* La7Ru2Sn2 (Imm2): r²SCAN electrons per atom (filled shells, La 5d) 2.1, band centre from the Fermi level (filled shells, La 5d) -1.71 eV, electrons per atom (filled shells, La 4f) 0.2, band centre from the Fermi level (filled shells, La 4f) -1.48 eV, electrons per atom (filled shells, Ru 4d) 7.4, band centre from the Fermi level (filled shells, Ru 4d) -1.97 eV
* AlGa4As2Sb3 (Imm2, orthorhombic): PET-OMAD-S (machine-learned potential) shear modulus (Hill average) 31.07 GPa, Young's modulus (Hill average) 78.37 GPa, Poisson's ratio (Hill average) 0.261, Vickers hardness (empirical estimate) 4.692 GPa, longitudinal speed of sound in a polycrystal 4.294 km/s, transverse speed of sound in a polycrystal 2.441 km/s
* RhErSr3O6 (R-3c, rhombohedral): HSE06 (remark: 4f levels left out) calculated band gap 4.10 eV
* Ti3Mg2O8 (P63mc, hexagonal), neutral vacancy on the O sublattice, Wyckoff position 6c at (0.16, 0.84, 0.27), O-rich limit: r²SCAN unrelaxed formation energy 6.34 eV, change of net moment 1.9 μB
* BaSrMg4Cu4 (Cmmm): PET-OMat-S (machine-learned potential) shear modulus (Hill average) 16.78 GPa, Young's modulus (Hill average) 43.94 GPa, highest zone-centre vibration of the computed cell 242.1 cm⁻¹, energy of mixing from BaMg2Cu2 and SrMg2Cu2 in the I4/mmm structure 2.008 meV/atom, Poisson's ratio (Hill average) 0.309, longitudinal speed of sound in a polycrystal 3.828 km/s
* Ru2HgO6 (P-31m, trigonal): r²SCAN quadrupole coupling size (O) 4.11 MHz, highest NQR line (O) 1.21 MHz
* LiEu2AlC4N8 (C2/c, monoclinic): r²SCAN other spins edge below the valence band top 3.22 eV, other spins edge above the conduction band bottom 0.30 eV
* Fe14O15 (P-1), at 300 K: r2SCAN+U lattice thermal conductivity (a) 5.6 W/(m K), lattice thermal conductivity (b) 5.9 W/(m K), lattice thermal conductivity (c) 5.7 W/(m K)